First-principles data

Ca₅AuZn₄ (P4/mmm) / r2SCAN meta-GGA / unscreened plasma energy of the conduction electrons: 5.80 eV / minimum principal-axis bare plasma energy ħω_p,min: 5.54 eV / ħω of the lowest plasmon: 11.53 eV / LSPR quality factor −ε′/ε″ (λ = 633 nm): 0.88 / absorptance averaged over the solar spectrum in the opaque limit: 29 % / light transmittance τ_v of a 10 nm layer: 46 %
ordered Sr₂In₀.₅Ga₂.₅Si (Imm2) / optB86b-vdW / DOS within ~0.4 eV of E_F: 0.400 states/eV per atom
RbBa₂TeO₆ (P2₁/c) / r2SCAN meta-GGA / Ba 5d projected DOS at the Fermi level (states/eV per Ba atom): 0.031 / Te 5s projected DOS at the Fermi level (states/eV per Te atom): 0.00 / Te 5p projected DOS at the Fermi level (states/eV per Te atom): 0.001 / O 2p projected DOS at the Fermi level (states/eV per O atom): 0.45
Ga₃Al₂P₃S₃ (Pmm2), point defect v_{S}, Wyckoff 1b, (x, y, z) = (0, 0.5, 0.22) / r2SCAN with HSE06 band edges (remark: further charges may be stable) / PL FWHM (300 K, electron capture, initial charge +2): 0.52 eV
MgGa₂O₄ (Cm) / HSE06 hybrid DFT / calculated electronic band gap: 4.5 eV
MgMn2(PO4)2F2 (P1) / r2SCAN+U / m_e* (DOS): 7.0 m_0 / effective density of states at the conduction band edge at 300 K: 4.7e+20 per cm³ / splitting between the lowest CB and the next like-spin CB: 0.06 eV / spin splitting between the conduction band edges: 2.04 eV / hole mass: 5.0 m_0 / effective hole mass for density of states calculations: 6.1 m_0
InNbF5 (Imma) / r2SCAN meta-GGA / electron effective mass along a: 2.0 m_0
HfN(001) (rock salt structure) with a Co(0001) overlayer / r2SCAN+rVV10 / ideal work of separation (W_sep): 3.35 J m⁻² / work of adhesion (capped at twice the metal surface energy): 3.35 J m⁻² / contact angle: 72 ° / interfacial distance: 2.20 Å
CoAl₃O₆ (R3) / r2SCAN+U / E_form: -2.8 eV atom⁻¹
Co(C₁₀H₈N₂)(C₂O₄) (C2) / r2SCAN+rVV10 / in-plane conduction-band effective mass: 4.8 m_0 / m_e* (DOS): 7.7 m_0 / effective density of states at the conduction band edge at 300 K: 5.4e+20 per cm³ / splitting between the lowest CB and the next like-spin CB: 0.06 eV / hole mass: 5.1 m_0 / in-plane hole effective mass: 3.4 m_0
tetragonal BaTiO₃(100) on monoclinic Ba₂ZnO₃(001) / r2SCAN+rVV10 with HSE06 band edges / valence band offset of BaTiO₃ with respect to Ba₂ZnO₃: -0.52 eV / conduction band offset of BaTiO₃ with respect to Ba₂ZnO₃: -1.71 eV
Ca₃Tl (111) (Fm3̄m), top layer a half layer of Ca, then Ca and Tl / r2SCAN meta-GGA / work function φ: 2.8 eV